Computed values

[DFT-HSE06] Ge4Se9 (Pca21), Se vacancy, site 4a at 0.15 0.3 0.09 (remark: further charges may be stable): zero phonon line (hole capture at charge -1) = 1.96 eV, relaxation energy (hole capture at charge -1) = 0.71 eV, mean phonon energy (hole capture at charge -1) = 15 meV, lower bound on the Huang Rhys factor (hole capture at charge -1) = 48.3, classical barrier to nonradiative capture (hole capture at charge -1) = 0.55 eV, emission peak if radiative (hole capture at charge -1) = 1.25 eV
[DFT-HSE06] Mo3W3Ir4Ni2 (Imm2) (remark: doubtful: it includes the strain energy of another functional's geometry): energy of formation = 0.02 eV per atom
[DFT-r2SCAN] YCoP (I41md): field gradient Vzz (Y) = 1.72 ×10²¹ V/m², field gradient's asymmetry (Y) = 0.85, field gradient Vzz (Co) = 4.08 ×10²¹ V/m², field gradient's asymmetry (Co) = 0.22, quadrupole coupling size (Co) = 41.5 MHz, highest NQR line (Co) = 8.84 MHz
[HSE06 with spin–orbit coupling] Ca₂P₂Se₆ (P2₁/c), n-type carriers: highest power factor over relaxation time (300 K) = 13 ×10¹⁰ W/(m K² s), highest power factor over relaxation time (600 K) = 26 ×10¹⁰ W/(m K² s), highest power factor over relaxation time (900 K) = 30 ×10¹⁰ W/(m K² s)
[DFT-r2SCAN] Li2SnF6 (P42/mnm), (110) surface, ending in F (out of 3 F) over 2 F (out of 3 F) and Li4Sn2F6: outer atoms move out from slab middle (F) = 0.01 Å
[DFT-HSE06] Pt₃Ni₄Sn (C2/m): density of states within about 0.2 eV of the Fermi level = 0.690 states/eV per atom
[r2SCAN+rVV10] film of tetragonal zirconia(001) on cubic SrN₂O₆(100): work of separation = 0.65 J/m², shortest distance across = 2.43 Å, interface dipole = -0.33 eV
[DFT-r2SCAN] In₄GaBN₆ (P3): mean electron mass = 0.09 electron masses
[r2SCAN+rVV10] molybdenum sulfide selenide (MoSeS) (P6̄m2), for T = 300 K: frequency below which heat is carried in 100 nm grains (50%) = 108 cm-1, frequency below which heat is carried in 100 nm grains (90%) = 167 cm-1
[DFT-r2SCAN] Pt₃Cu₂ (P3̄m1): states at the Fermi level = 0.74 per eV per atom
[HISS] ordered CsAcSe₀.₅S₁.₅ (Pm) (remark: doubtful: it includes the strain energy of another functional's geometry): energy of mixing from CsAcS2 and CsAcSe2 in the R-3m structure = 3.687 meV/atom
[r2SCAN shifted to the HSE06 gap] Ti₃SnO₈ (Immm): refractive index at long wavelengths = 2.31, electronic permittivity = 5.32, refractive index at 589 nm = 2.40, birefringence at long wavelengths = 0.195, birefringence at 589 nm = 0.211, Abbe number = 18